Calculated properties

Calculations on Ti6Ge2Sb (space group P-62m, #189) with DFT (r2SCAN) yield an average Bader charge of Ti of 0.99 e, an average Bader charge of Ge of -1.93 e and an average Bader charge of Sb of -2.05 e.

Calculations on Ac2GeMoO8 (space group I-4, #82) with DFT (r2SCAN) yield an average Bader charge of Ac of 2.38 e, an average Bader charge of Ge of 2.42 e, an average Bader charge of Mo of 2.78 e and an average Bader charge of O of -1.25 e.

Calculations on Pu3AgK4S8 (space group C2/m, #12) with r2SCAN+rVV10 yield an average Bader charge of K of 0.80 e, an average Bader charge of Ag of 0.50 e, an average Bader charge of Pu of 1.93 e and an average Bader charge of S of -1.19 e.

Calculations on Sn6ThCe (space group P4/mmm, #123) with DFT (r2SCAN) yield an average Bader charge of Ce of 1.31 e, an average Bader charge of Th of 1.53 e and an average Bader charge of Sn of -0.47 e.

Calculations on NiIr2O6 (space group P321) with r2SCAN+U yield an average Bader charge of Ni of 1.43 e, an average Bader charge of Ir of 2.03 e and an average Bader charge of O of -0.91 e.

With DFT (r2SCAN), we obtain for CdNaSbS3 (space group C2/c, #15) an average Bader charge of Na of 0.87 e, an average Bader charge of Cd of 0.99 e, an average Bader charge of Sb of 1.23 e and an average Bader charge of S of -1.03 e.

Calculations on Sn4RhNiSr2 (space group Amm2, #38) with DFT (r2SCAN) yield an average Bader charge of Sr of 1.35 e, an average Bader charge of Ni of -0.63 e, an average Bader charge of Rh of -1.10 e and an average Bader charge of Sn of -0.24 e.

With DFT (r2SCAN), we obtain for InZn (space group P21/m, #11) an average Bader charge of Zn of -0.18 e and an average Bader charge of In of 0.18 e.

With DFT (r2SCAN), we obtain for Zr2FePdSb2 (space group I-42d) an average Bader charge of Zr of 1.53 e, an average Bader charge of Fe of -0.79 e, an average Bader charge of Pd of -1.18 e and an average Bader charge of Sb of -0.55 e.

With r2SCAN+U+rVV10, we obtain for MnSrCl6 (space group C2/c, #15) an average Bader charge of Sr of 1.65 e, an average Bader charge of Mn of 1.65 e and an average Bader charge of Cl of -0.55 e.

With r2SCAN+rVV10, we obtain for AuYCaTe3 (space group P21/m, #11) an average Bader charge of Ca of 1.48 e, an average Bader charge of Y of 1.85 e, an average Bader charge of Au of -0.39 e and an average Bader charge of Te of -0.98 e.

Calculations on Er2NdNa3S6 (space group C2/m, #12) with DFT (r2SCAN) yield an average Bader charge of Na of 0.87 e, an average Bader charge of Nd of 1.95 e, an average Bader charge of Er of 1.98 e and an average Bader charge of S of -1.42 e.

Calculations on Mn5Ru3 (space group Pmmm) with DFT (r2SCAN) yield an average Bader charge of Mn of 0.49 e and an average Bader charge of Ru of -0.82 e.

With DFT (r2SCAN), we obtain for TlCsSiF6 (space group P312, #149) an average Bader charge of Cs of 0.95 e, an average Bader charge of Tl of 0.90 e, an average Bader charge of Si of 3.41 e and an average Bader charge of F of -0.88 e.

With DFT (r2SCAN), we obtain for Ga3ZnRh4Y2 (space group P-4m2, #115) an average Bader charge of Y of 1.83 e, an average Bader charge of Rh of -1.09 e, an average Bader charge of Zn of 0.16 e and an average Bader charge of Ga of 0.18 e.

With DFT (r2SCAN), we obtain for Ru7La2B8 (space group P42/m, #84) an average Bader charge of La of 1.60 e, an average Bader charge of Ru of -0.18 e and an average Bader charge of B of -0.24 e.